CoCuCsBr₅ (P1̄); r2SCAN+U+rVV10; site moments (Co): 2.56 μB
GaCdCuS₃ (Cc), (0 1 0) face; r2SCAN+rVV10; surface energy: 0.66 J/m2
Y2Co3Ge4 (Cmce); DFT-r2SCAN; mean Bader basin volume (Y): 14.4 Å³; mean Bader basin volume (Co): 13.8 Å³; mean Bader basin volume (Ge): 18.3 Å³
Ga₂Cu₂SeS₃ (C2); DFT-r2SCAN; volume: 19.3 Å³/atom
Zn₄Mg₄Ba (P4₂/nmc); DFT-r2SCAN; resistivity times mean free path along worst axis: 24.0 ×10⁻¹⁶ Ω m²
MgCu₂SiSe₄ (I4̄2m), electrons; r2SCAN + spin-orbit coupling; Seebeck coefficient at 900 K (doping 1e+18 per cm³): -424 μV/K; Seebeck coefficient at 900 K (doping 1e+19 per cm³): -236 μV/K; Seebeck coefficient at 900 K (doping 1e+20 per cm³): -114 μV/K
Ge0.733Cr0.267Te (R3m), random alloy; r2SCAN+rVV10; mixing energy: 34.2 meV/atom; interaction parameter: 0.349 eV per shared site; net spin moment: 0.53 μB/atom; density: 6.36 g/cm³; volume above Vegard's law: -2.4 %
Sn₃CaBa (Cmce); DFT-r2SCAN; states at Fermi level with spin-orbit coupling: 0.12 per eV per atom
BiZnSr₂P (P2₁/m); r2SCAN + spin-orbit coupling (remark: The undoped crystal's own electrons and holes change the coefficient by 10 μV/K or more up to 10¹⁸ per cm³ at 600 K and up to 10¹⁹ at 900 K, and the second set's often at heavier doping and lower temperature too. Those values hang on the gap, and on giving electrons and holes the same relaxation time. r2SCAN usually makes a gap too narrow); undoped Seebeck coefficient with scattering by density of states (300 K): 756 μV/K; undoped Seebeck coefficient with scattering by density of states (600 K): 381 μV/K; undoped Seebeck coefficient with scattering by density of states (900 K): 256 μV/K
LaKP₂S₆ (P2₁/c); DFT-r2SCAN; electronic permittivity: 4.72; ionic permittivity: 4.16; refractive index: 2.17; birefringence: 0.199; reflectance below the gap: 0.137; electronic polarisability: 32.8 Å³ per formula unit
Cu₃La₂Si (Fmmm); DFT-r2SCAN; calculated band gap: 0.00 eV
PaCa₂K₃Te₆ (C2/m); r2SCAN+rVV10; volume: 35.8 Å³/atom
InAs; rVV10; longitudinal speed of sound: 3.87 km/s; transverse speed of sound: 2.11 km/s; Debye temperature: 223 K; vs experiment: longitudinal speed of sound = 4.35 km/s, transverse speed of sound = 2.35 km/s, Debye temperature = 249 K (sphalerite)
NiLaSb (P6₃/mmc); PBEsol+DMFT; largest lasting moment of a d shell in the paramagnet: 0.030 μB; largest instantaneous moment of a d shell: 0.964 μB; mass enhancement of the quasiparticles: 1.127
Cu₅CsS₃ (Pmma); DFT-r2SCAN; energy of formation: -0.48 eV/atom
Sc₂SrSe₄ (Cmcm); r2SCAN+rVV10; shear modulus: 35.1 GPa; Young's modulus: 89.3 GPa; Poisson ratio: 0.27; density: 4.78 g/cm³; hydrostatic bulk modulus: 65.0 GPa; universal anisotropy index: 0.31
Ba2GaSiP (P21/m); r2SCAN+rVV10; elastic constant (C46): -4.1 GPa
YScO3 (P63cm), Sc on Y's site, site 4b at 1/3 2/3 0.04; r2SCAN with HSE06 band edges; transition level above valence band (+1/0): 0.66 eV; transition level below conduction band (+1/0): 4.22 eV
fcc Ti; Meep, on r2SCAN; contrast of the mask's dense lines: 95.1 %; mask's difference in best focus between two pitches: 15.0 nm
KNaAl₂O₉As₂ (Pnma), T = 300 K; DFT-r2SCAN; frequency below which heat is carried (90%): 550 cm-1
MoSi₂ (001) (I4/mmm) grown on GaN (101̄0) (P6₃mc); r2SCAN+rVV10 (remark: this method failed a lab check: work of separation); work of separation: 2.80 J/m²
CuCeS₂ (P2₁/c), T = 300 K; DFT-r2SCAN; frequency below which heat is carried (50%): 36 cm-1; frequency below which heat is carried (90%): 122 cm-1
Li₂HPO₃·H₂O (P2₁/c), N_O, Wyckoff 4e, x = 0.26, y = 0.14, z = 0.25, equilibrated with the competing phases the compound would decompose into; r2SCAN+rVV10 with HSE06 band edges; formation energy with Fermi level at valence band top (charge +1): -2.44 eV; formation energy with Fermi level at valence band top (charge -1): 6.06 eV
Ca₂RbCl₅ (Immm), sheared by +3.6% between the [010] and [100] axes; DFT-HSE06; mean distance to the nearest neighbour: 2.858 Å; shortest distance from Ca to its first shell of neighbours: 2.711 Å; longest distance from Ca to its first shell of neighbours: 2.882 Å
MgTe (F4̄3m), Si_Te, 1 of 16 replaced; RS-DDH; net spin moment of the cell: 2 μB; largest spin moment on one atom: 0.400 μB
In₂Se₃ (Imm2); r2SCAN+rVV10; energy of formation: -0.66 eV/atom; vs experiment: In2Se3 (hexagonal): formation enthalpy = -326 kJ/mol
NbInB₂O₆ (Pmn2₁); DFT-r2SCAN; strongest Raman line: 693 cm-1; strongest Raman line percent of area: 45; strongest Raman line efficiency: 900 ×10⁻⁹ per cm per sr; total Raman efficiency: 2000 ×10⁻⁹ per cm per sr; mean electronic permittivity: 3.95
SnCdCu₂Se₃Te (Cm), -0.5% (010) biaxial strain; BEEF-vdW; lowest optical phonon at the zone centre (negative if imaginary): 42.68 cm⁻¹
Ru₅Ta₄Hf (P4/mmm); DFT-r2SCAN; states at Fermi level with spin-orbit coupling: 0.69 per eV per atom; cohesive energy with spin-orbit coupling: 7.11 eV/atom
C21H16ClNO (P-1); r2SCAN+rVV10; electron density of states mass: 5.2 m_e; effective density of conduction states at 300 K: 3e+20 per cm³; distance to the next conduction band: 0.00 eV; hole mass: 10 m_e; hole density of states mass: 7.0 m_e; effective density of valence states at 300 K: 4.6e+20 per cm³
FePd15Bi4 (P4/mmm); DFT-r2SCAN; net moment: 0.20 μB/atom
Fe₂Sr₃O₅Cl₂ (I4/mmm); r2SCAN+U; electrons per atom (filled shells, Fe 3d): 5.7; band centre from the valence band top (filled shells, Fe 3d): -5.45 eV; electrons per atom (filled shells, O 2p): 5.3; band centre from the valence band top (filled shells, O 2p): -2.38 eV; electrons per atom (filled shells, Cl 3p): 5.7; band centre from the valence band top (filled shells, Cl 3p): -3.13 eV